Computed values

r²SCAN predicts that Al2(SeO4)3 (space group R-3) (at 600 K) has a frequency ω at which the normalized cumulative κ_L of 100 nm grains reaches 50% of 59 1/cm and a frequency ω at which the normalized cumulative κ_L of 100 nm grains reaches 90% of 332 1/cm. r2SCAN+U predicts that NbVO4 (space group C2/m) (at 600 K) has a frequency ω at which the normalized cumulative κ_L of 100 nm grains reaches 50% of 107 1/cm and a frequency ω at which the normalized cumulative κ_L of 100 nm grains reaches 90% of 355 1/cm. r2SCAN+U gives Ba2MnV2O8(OH) (space group P2_1/m) (at 300 K) a frequency ω at which the normalized cumulative κ_L of 100 nm grains reaches 50% of 58 1/cm and a frequency ω at which the normalized cumulative κ_L of 100 nm grains reaches 90% of 354 1/cm. r2SCAN+rVV10 predicts that vacancy-ordered double perovskite Cs2SnBr6 (at 300 K) has a frequency ω at which the normalized cumulative κ_L of 100 nm grains reaches 50% of 28 1/cm and a frequency ω at which the normalized cumulative κ_L of 100 nm grains reaches 90% of 104 1/cm. r²SCAN gives Ca2ZrTiSi2O10 (space group P-1) (at 600 K) a frequency ω at which the normalized cumulative κ_L of 100 nm grains reaches 50% of 140 1/cm and a frequency ω at which the normalized cumulative κ_L of 100 nm grains reaches 90% of 662 1/cm. r2SCAN+U predicts that Ca5CoO6 (space group C2/m) (at 300 K) has a frequency ω at which the normalized cumulative κ_L of 100 nm grains reaches 50% of 145 1/cm and a frequency ω at which the normalized cumulative κ_L of 100 nm grains reaches 90% of 369 1/cm. r2SCAN+U gives the barium iron rhodium oxide Ba3FeRhO6 (space group R-3c) (at 300 K) a frequency ω at which the normalized cumulative κ_L of 100 nm grains reaches 50% of 78 1/cm and a frequency ω at which the normalized cumulative κ_L of 100 nm grains reaches 90% of 247 1/cm. r²SCAN gives the bismuth ruthenium oxide BiRuO4 (space group C2/c) (at 300 K) a frequency ω at which the normalized cumulative κ_L of 100 nm grains reaches 50% of 76 1/cm and a frequency ω at which the normalized cumulative κ_L of 100 nm grains reaches 90% of 290 1/cm. r²SCAN predicts that the magnesium phosphide MgP2 (space group P4_32_12) (at 300 K) has a frequency ω at which the normalized cumulative κ_L of 100 nm grains reaches 50% of 76 1/cm and a frequency ω at which the normalized cumulative κ_L of 100 nm grains reaches 90% of 185 1/cm.